DFT results

* In2BNP2 (Cm): SCAN+rVV10 cell volume (Z = 2) 202.4 Å³